Simulation summary

At the PBEsol level, Pd₅Zn (P6̄2m, hexagonal) shows a room-temperature resistivity of 22.8 μΩ-cm.
According to r2SCAN, Rh₂Al₅ (P6₃/mmc, hexagonal) has a room-temperature resistivity of 23.0 μΩ-cm.
According to PBEsol+SOC, Ir (P6₃/mmc, hexagonal) has a room-temperature resistivity of 9.4 μΩ-cm. Experimentally, Ir (fcc, Fm-3m) has a resistivity of 5.3 μΩ cm (273 K).
At the PBEsol level, Ir2Rh3Al5 (P4/mmm) shows a room-temperature resistivity of 5.6 μΩ-cm.